Calculated properties

Formula; Space group; Case; Theory; Remark; Minimum stable charge [e]
4H-SiC; P63mc; Ga on Si's site next to Si on C's site; HSE06; "Ga_Si–Si_C can rearrange into a lower defect; shallow levels aren't counted"; -1